Computed values

DFT (PBEsol) predicts that rhombohedral Hg3Zn4Se3Te4 in R3m, No. 160 has a cell volume (hexagonal axes) of 1187 Å³ and a number of atoms in the cell of 42.
PET-MAD-S 1.6+D3(BJ) (machine-learned potential) gives trigonal Hg7BeSSe7 in P3m1, No. 156 a cell volume V (16 atoms) of 435.2 Å³.
GFN1-xTB (tight binding) predicts that trigonal AlIn3N4 in P3m1, No. 156 has a volume of the conventional unit cell of 129.0 Å³, a number of formula units Z of 1 and a volume per atom of 16.12 Å³.
DFT (r2SCAN) predicts that rhombohedral Pt4GeS4Se in R3m, No. 160 has a unit cell volume (hexagonal axes) of 500.4 Å³ and a number of atoms in the cell of 30.
r²SCAN+D4 gives orthorhombic bismuth(III) chloride (BiCl3) in Pnma, No. 62 a unit-cell volume (16 atoms) of 425.9 Å³.
DFT (PBE) gives TaAs in Fm-3m a unit cell volume (Z = 4) of 146.4 Å³.
DFT (r2SCAN) predicts that Hf2WAl2Ga in C2/m has a unit cell volume of 207.0 Å³, a number of formula units Z of 2 and a volume per atom of 17.25 Å³.
DFT (PBEsol) predicts that monoclinic Ga4AgCuPt2 in Pm, No. 6 has a volume of the unit cell of 125.8 Å³ and a number of atoms in the cell of 8.
r²SCAN+rVV10 predicts that monoclinic KDyC2O6 in C2/c, No. 15 has a volume of the conventional unit cell of 508.4 Å³ and a number of atoms in the cell of 40.
DFT (r2SCAN) predicts that tetragonal ZnFe6Ge in P4/mmm, No. 123 has a cell volume of 96.11 Å³, a number of formula units Z of 1 and a volume per atom of 12.01 Å³.
CHGNet 0.3.0 (machine-learned potential) gives monoclinic TiHfSi2 in P21/m, No. 11 a cell volume V of 129.1 Å³ and a number of atoms in the cell of 8.
hybrid DFT (HSE06) gives monoclinic CdZn2Pd3Mg3Ba3 in Cm, No. 8 a volume of the conventional unit cell of 663.1 Å³ and a number of formula units Z of 2.